According to r2SCAN, Pb5Ge3O11 (PGO) (P-6) has a Ge–O nearest-neighbor distance of 1.73 Å and a Pb–O nearest-neighbor distance of 2.19 Å.